ScB2C2 (space group Pbam, no. 55) / DFT (r2SCAN) / E_above_hull: 4 meV atom⁻¹ / cohesive energy: 6.87 eV/atom / density of states at the Fermi energy: 0.18 per eV per atom / bare Sommerfeld coefficient: 2.15 mJ/(mol K²) / mass density: 3.26 g/cm^3; vs experimental value: density 3.35 g/cm³ (from unit cell)